First-principles data

hexagonal calcium digermanide (CaGe2) in P63mc, (0001) surface, terminated by Ge over Ge and Ca and, on the other side, terminated by Ca over Ge | DFT-r2SCAN | γ_avg: 1.21 J m-2 | mean tensile surface stress τ (in-plane average): 0.0 N/m
Eu4OI6 in P63mc | r2SCAN+rVV10 | E_hull: 0.0 meV atom⁻¹ | energy of cohesion: 4.04 eV atom⁻¹ | ρ_calc: 6.25 g/cm³ | formation energy with SOC: -2.097 eV atom⁻¹
orthorhombic YCo2Al8 in Pbam | DFT-r2SCAN | Y 4d partial density of states at the Fermi level per eV per Y atom: 0.56 | Co 3d partial density of states at the Fermi level per eV per Co atom: 0.64 | Al 3p partial density of states at the Fermi level per eV per Al atom: 0.18
interface of In0.1875Al0.5Ga0.3125P0.3125Sb0.6875 with Hg0.5Cd0.5S, pseudomorphic on InP(110) | HSE06 with spin–orbit coupling | valence-band offset (In0.1875Al0.5Ga0.3125P0.3125Sb0.6875 minus Hg0.5Cd0.5S): 1.296 eV | theoretical bandgap of In0.1875Al0.5Ga0.3125P0.3125Sb0.6875: 1.123 eV | theoretical bandgap of Hg0.5Cd0.5S: 1.161 eV
La2SeSPo in Cm | DFT-PBEsol | low-frequency dielectric constant: 16.9
Ir(001) on SrO(110) (rock salt structure) | r2SCAN+rVV10 | interlayer distance at the interface: 2.41 Å
orthorhombic KMnHfS3 in Cmcm | DFT-r2SCAN | transport spin polarization: -100 %
monoclinic CoSbP in P21/c, electrons | HSE06 with spin–orbit coupling | Seebeck coefficient at 300 K and a carrier concentration of 1e+18 cm⁻³: -475 μV K⁻¹ | Seebeck coefficient at 300 K and a carrier concentration of 1e+19 cm⁻³: -299 μV K⁻¹ | Seebeck coefficient at 300 K and a carrier concentration of 1e+20 cm⁻³: -126 μV K⁻¹ | Seebeck coefficient at 300 K and a carrier concentration of 1e+21 cm⁻³: -81 μV K⁻¹
hexagonal cesium vanadium trichloride (CsVCl3) in P63/mmc | r2SCAN with spin–orbit coupling | MAE/V: -0.062 MJ/m³ | MAE: -0.052 meV per magnetic atom
hexagonal TiZnGe in P-6m2 | DFT (LDA) | density of states within about 0.2 eV of the Fermi energy: 0.704 states/eV per atom | average band velocity magnitude at EF: 3.089 10⁵ m/s
triclinic RuW2Se4 in P-1 | DFT-r2SCAN | ΔEf: -0.55 eV atom⁻¹
orthorhombic Na2TlBO3 in Pmmn | DFT-r2SCAN | average volume per atom: 13.5 Å³ per atom
tetragonal CrMn2Ni in P4/mmm | DFT-r2SCAN | 3d orbital population per Cr atom (occupied states): 5.1 | band center ε_3d − EF of occupied Cr states: -2.81 eV | 3d orbital population per Mn atom (occupied states): 5.6 | band center ε_3d − EF of occupied Mn states: -3.35 eV | 3d orbital population per Ni atom (occupied states): 8.8 | band center ε_3d − EF of occupied Ni states: -2.75 eV
monoclinic ordered In0.5Al0.5As0.25Sb0.75 in Cm, neutral arsenic-on-aluminum antisite (site 2 of 4), 48 atoms per supercell, pure elements as reference | r2SCAN+rVV10 | E_form: 1.73 eV
tetragonal La2PtNiB2N2 in P-4m2 | DFT-r2SCAN | ab-plane electron-phonon resistivity at 300 K: 33.77 μΩ-cm | phonon-limited resistivity along the c axis at 300 K: 37.92 μΩ-cm | λe-ph: 0.708 | conduction-electron mean free path at 300 K: 4.532 nm
hexagonal tricalcium silicate (Ca3SiO5) in P63mc | DFT-r2SCAN | electron Fröhlich parameter αe: 2.43 | electron polaron binding energy Ep: 161 meV | e⁻ polaron eff. mass: 0.81 m0 | average LO phonon energy: 64 meV